Computed values

Compound & Symmetry & System & experiment & Method & Remark & Result \\
\hline
Cs2MgSiTe4 & I-42m & - & - & r2SCAN & without LO-TO splitting & top optical phonon 351 cm⁻¹ \\
Hf$_{4}$Pt$_{3}$Pd & Pm, no. 6 & - & - & HSE06 & - & energy of formation -1.17 eV per atom \\
(10-1) Nb$_{4}$Mo$_{2}$C$_{5}$ surface & C2/m, no. 12 & - & - & r2SCAN & - & surface energy 1.69 J/m² \\
NbIr & P4/mmm, no. 123 & - & - & r2SCAN & - & strongest Raman line efficiency 0 ×10⁻⁹ per cm per sr; total Raman efficiency 0 ×10⁻⁹ per cm per sr \\
Pt$_{5}$CuSi & P4/mmm, no. 123 & - & - & r2SCAN & - & shear modulus 75.3 GPa; Young's modulus 204 GPa; Poisson ratio 0.35; density 16.9 g/cm³; hydrostatic bulk modulus 230 GPa; universal anisotropy index 0.49 \\
EuRu4P12 & Im-3 & - & - & r2SCAN & - & colour CIELAB (L*) 69; colour CIELAB (a*) 2; colour CIELAB (b*) -5; colour CIELAB (C*) 5 \\
zinc-blende ZnS & F-43m, no. 216 & - & linear thermal expansion coefficient 7 10⁻⁶/K (300 K, multispectral grade), Grüneisen parameter -0.14 (zincblende, low-temperature limit, from thermal expansion) & r2SCAN & - & mean linear thermal expansion at 300 K 7.1 ppm/K; mean linear thermal expansion from 300 to 1000 K 8.0 ppm/K; fully quasi harmonic thermal expansion at 300 K 7.3 ppm/K; mean Gruneisen parameter at 300 K 0.87; thermal pressure at 300 K 1.6 MPa/K; zero point swelling 0.53 % of volume \\
AgCu$_{2}$Al & Pmmn, no. 59 & - & - & PBEsol+D3(BJ) & doubtful: it includes the strain energy of another functional's geometry & energy of formation -0.10 eV per atom \\
Li$_{8}$RhS$_{6}$ & R-3, no. 148 & double counting: fixed, bands: r2scan, kelvin: 600 & - & r²SCAN+DMFT at 600 K with a fixed double counting & - & magnetic ions' share of the states at the poorer edge of the gap by DMFT, taken as 0 if there is no gap or a wide band sets it 0.00 % \\
Li$_{3}$AgHg$_{2}$Si$_{2}$Se$_{8}$ & P1, no. 1 & - & - & PBEsol & - & density 5.244 g/cm³; mean distance to the nearest neighbour 2.387 Å; lattice constant a 6.745 Å; lattice constant b 7.126 Å; lattice constant c 8.024 Å; mean distance from Li to its 4 nearest neighbours 2.521 Å \\
Ti$_{2}$PdAu & P4/mmm, no. 123 & - & - & r2SCAN & - & log moment slope with log volume 0.89; hydrostatic bulk modulus 153 GPa \\
NbCo$_{5}$ & F-43m, no. 216 & at 6 GPa & - & PBEsol+SOC & - & net moment 0.91 μB per atom \\
Pd$_{7}$Au$_{3}$ & C2/m, no. 12 & - & - & EAM (force field) & without LO-TO splitting & top optical phonon 186 cm⁻¹ \\
HfTiO$_{4}$ & P-1, no. 2 & small hole polaron & - & r2SCAN & - & trapping energy 0.48 eV; level above valence band 1.63 eV; distortion energy 1.15 eV; hopping barrier 0.34 eV \\
Ta$_{5}$Mo$_{4}$Pt & P4/mmm, no. 123 & - & - & PBEsol & - & energy of formation -0.26 eV per atom \\
RbSi2BO6 & P212121 & - & - & r2SCAN & - & electron density of states mass 0.51 m_e; effective density of conduction states at 300 K 9.1e+18 per cm³; distance to the next conduction band 1.19 eV; hole mass 28 m_e; hole density of states mass 16 m_e; effective density of valence states at 300 K 1.5e+21 per cm³ \\
Na2HgIn2Cl6 & C2/m & - & - & r²SCAN+rVV10 & - & energy above hull 84 meV/atom; cohesive energy 2.89 eV/atom; density 3.57 g/cm³; formation energy with spin-orbit coupling -1.410 eV/atom \\
K$_{2}$NaInAs$_{2}$ & Ibam, no. 72 & free holes & - & r²SCAN + SOC & The undoped crystal's own electrons and holes change the coefficient by 10 μV/K or more up to 10¹⁸ per cm³ at 900 K, and the second set's often at heavier doping and lower temperature too. Those values hang on the gap, and on giving electrons and holes the same relaxation time. r2SCAN usually makes a gap too narrow. HSE06 gives these bands a gap of 1.37 eV & Seebeck coefficient at 600 K (doping 1e+18 per cm³) 649 μV/K; Seebeck coefficient at 600 K (doping 1e+19 per cm³) 451 μV/K; Seebeck coefficient at 600 K (doping 1e+20 per cm³) 257 μV/K; Seebeck coefficient at 600 K (doping 1e+21 per cm³) 99 μV/K \\
Fe$_{6}$RhIr & P4/mmm, no. 123 & - & - & r2SCAN & - & reflectance (450 nm) 50 %; reflectance (550 nm) 59 %; reflectance (633 nm) 61 %; reflectance (650 nm) 61 % \\
La2Cu2Au3 & Cmcm & - & - & r2SCAN & - & permittivity at 633 nm (ε1) -6.3; permittivity at 633 nm (ε2) 14 \\
Ca$_{2}$Al$_{3}$ & Immm, no. 71 & - & - & PBEsol & - & lowest optical phonon at the zone centre (negative if imaginary) 80.55 cm⁻¹; electron-phonon coupling constant λ 0.481; electrons' mean free path at 300 K 6.617 nm \\
CaPb$_{2}$TeO$_{6}$ & P2$_{1}$/c, no. 14 & - & - & r²SCAN shifted to the HSE06 gap & - & refractive index at 589 nm (along b) 2.20; refractive index at 589 nm (at 22° from c) 2.22; refractive index at 589 nm (at 13° from a) 2.25 \\
MgBiSbF$_{12}$ & P1, no. 1 & - & - & r²SCAN+D3(BJ) & - & energy of formation -2.57 eV per atom \\
(110) WCrB$_{2}$ surface & I4$_{1}$md, no. 109 & 4.3 Å film & - & PBEsol & - & surface energy 3.07 J/m² \\